DFT results

| Crystal | Symmetry | System | Method | Remark | Result |
|---|---|---|---|---|---|
| Li<sub>3</sub>Mn<sub>2</sub>NpS<sub>6</sub> | No. 12 | - | HSE06 | - | computed E<sub>g</sub> (one spin channel) 3.35 eV |
| TaPt2 on BeTe(001) | - | - | r2SCAN | - | interfacial energy 1.21 J m-2 |
| TaRh<sub>2</sub>Zn | No. 139 | (100) surface plane, t<sub>film</sub> = 6.1 Å | r2SCAN+SOC | - | computed bandgap 0.00 eV |
| Mg<sub>4</sub>P<sub>6</sub>N<sub>12</sub>Se | No. 217 | holes | r2SCAN + spin-orbit coupling | The holes are so heavy that they may hop rather than move in bands, which the calculation assumes | Seebeck coefficient at 600 K and a carrier concentration of 1e+18 cm⁻³ 861 uV/K; Seebeck coefficient at 600 K and a carrier concentration of 1e+19 cm⁻³ 663 uV/K; Seebeck coefficient at 600 K and a carrier concentration of 1e+20 cm⁻³ 464 uV/K; Seebeck coefficient at 600 K and a carrier concentration of 1e+21 cm⁻³ 266 uV/K |
| Y<sub>2</sub>Co<sub>5</sub>B<sub>4</sub> | No. 69 | - | r2SCAN | - | interband part of Im ε(ω) at a photon energy of 3 eV 11; interband part of Im ε(ω) at a photon energy of 5 eV 8.2 |
| C<sub>6</sub>H<sub>8</sub>N<sub>3</sub>O<sub>5</sub>Re | No. 2 | under 4 GPa | r2SCAN+D3(BJ) | - | unit-cell edge length a 4.737 Å; unit-cell parameter b 8.814 Å; c-axis length 9.864 Å; crystallographic density D<sub>x</sub> 3.261 g cm⁻³; average distance from each atom to its closest neighbor 1.225 Å; shortest bond length from Re to its first coordination sphere 1.714 Å |
| ordered CuIn<sub>0.75</sub>Al<sub>0.25</sub>O<sub>2</sub> | No. 12 | neutral V<sub>Cu</sub> (2-fold site), 32-atom supercell | HSE06 | - | computed widest band gap in the vicinity of the Fermi level 1.384 eV; computed occupied-unoccupied gap 0.000 eV; net spin magnetization integrated over the cell 1 Bohr magnetons; maximum local spin moment 0.310 Bohr magnetons |
| TiSn<sub>9</sub>O<sub>20</sub> | No. 12 | Al<sub>Ti</sub> | DD-RSH-CAM | further charges may be stable | charge-state transition level (0/-1) referenced to the VBM 1.86 eV; charge-state transition level (0/-1) under the CBM 2.61 eV |
| Y<sub>2</sub>RhIr<sub>4</sub>Ge<sub>3</sub> | No. 115 | - | r2SCAN | - | Y 4d contribution to N(E<sub>F</sub>) in states per eV per Y atom 0.42; Rh 4d contribution to N(E<sub>F</sub>) in states per eV per Rh atom 1.00; Ir 5d contribution to N(E<sub>F</sub>) in states per eV per Ir atom 0.33; Ge 4s contribution to N(E<sub>F</sub>) in states per eV per Ge atom 0.062; Ge 4p contribution to N(E<sub>F</sub>) in states per eV per Ge atom 0.20 |
| Y4Pt3Pd | P4/mmm | - | r2SCAN | - | ρ(300 K) 11.8 micro-ohm cm |
| Cu<sub>3</sub>Ga<sub>3</sub>Te<sub>4</sub>Se<sub>2</sub> | No. 9 | - | r2SCAN+rVV10 | - | cell volume per atom 25.0 A^3/atom |
| hcp Er (10-10)/rhombohedral Bi<sub>2</sub>Te<sub>3</sub> (0001) interface | - | - | r2SCAN+rVV10 | - | shortest distance across the interface 2.85 Å; interface dipole barrier -1.20 eV |
| CdCN<sub>2</sub> | No. 166 | [11-20], [1-100] shear strain component = +1.2% | r2SCAN | - | lowest q = 0 optical phonon frequency ν<sub>opt</sub> (minus sign if imaginary) 191.7 cm^-1; orientationally averaged electronic relative permittivity ε<sub>r</sub>,∞ 4.143; directionally averaged long-wavelength refractive index 2.035 |
| Y<sub>3</sub>Sc<sub>2</sub>Al<sub>2</sub>N<sub>7</sub> | No. 166 | - | RS-DDH+SOC | - | computed widest band gap in the vicinity of the Fermi level 0.940 eV; computed occupied-unoccupied gap 0.940 eV |
| K2Cd(SeCN)4·2H2O | C2/c | - | r2SCAN+rVV10 | - | convex hull distance ΔE<sub>hull</sub> 232 meV per atom; cohesive energy per atom 4.17 eV/atom; crystallographic density D<sub>x</sub> 2.83 g cm⁻³ |
| BaAsS<sub>3</sub> | No. 14 | - | r2SCAN+rVV10 | - | rms displacement of S along the a axis at 298 K 0.134 Å; S rms displacement from equilibrium along b, ⟨u_b²⟩^(1/2), at 298 K 0.139 Å; rms thermal displacement of S atoms parallel to c at 298 K 0.123 Å |
| LaSbF<sub>8</sub> | No. 11 | electrons in the conduction band | r2SCAN + spin-orbit coupling | - | Seebeck coefficient at 900 K and a carrier concentration of 1e+18 cm⁻³ -641 uV/K; Seebeck coefficient at 900 K and a carrier concentration of 1e+19 cm⁻³ -443 uV/K; Seebeck coefficient at 900 K and a carrier concentration of 1e+20 cm⁻³ -250 uV/K; Seebeck coefficient at 900 K and a carrier concentration of 1e+21 cm⁻³ -81 uV/K |
| K<sub>2</sub>AsS<sub>3</sub> | No. 12 | - | Boltzmann equation in r2SCAN | - | r2SCAN BTE coherent share of κ<sub>lat</sub> at room temperature 18.86 %; ratio of largest to smallest principal lattice thermal conductivity at room temperature from the phonon Boltzmann equation at the r²SCAN level 1.36; smallest eigenvalue of the κ<sub>L</sub> tensor at room temperature (r2SCAN-BTE) 0.77 W/m-K; average phonon broadening relative to mode frequency at room temperature from the BTE with the r2SCAN functional 4.41 %; average κ<sub>L</sub> (r2SCAN, 300 K) 0.90 W/m-K |
| Fr<sub>3</sub>PuF<sub>7</sub> | No. 8 | - | r2SCAN+U | - | distance between the nearest plutonium and fluorine atoms 2.20 Å; distance between the nearest francium and fluorine atoms 2.90 Å |
| KLiZnCl<sub>4</sub> | No. 11 | - | r2SCAN+rVV10 | - | convex hull distance ΔE<sub>hull</sub> 35 meV per atom; cohesive energy per atom 3.22 eV/atom; crystallographic density D<sub>x</sub> 2.51 g cm⁻³ |
| Cd3Zn2TeSe4 | Imm2 | interstitial Cu | r2SCAN | may include the filling of a band | Cu binding energy (one added atom) -1.99 eV |
| Sn<sub>3</sub>Si<sub>5</sub>GeC<sub>3</sub> | No. 8 | (001) plane strained biaxially by +1.5% | HSE06 | - | computed minimum vertical band gap 0.203 eV; strain energy per atom 6.455 meV per atom; mean biaxial stress (tension positive) 3.706 GPa |
| ZnTa2O6 | Imm2 | - | r2SCAN | - | lowest q = 0 optical phonon frequency ν<sub>opt</sub> (minus sign if imaginary) 82.33 cm^-1; orientationally averaged electronic relative permittivity ε<sub>r</sub>,∞ 5.100; directionally averaged long-wavelength refractive index 2.258 |
| Ti<sub>2</sub>Pd<sub>3</sub>Pt<sub>3</sub> | No. 194 | - | r2SCAN | - | average QTAIM charge of Ti 1.66 e; average QTAIM charge of Pd -0.39 e; average QTAIM charge of Pt -0.72 e |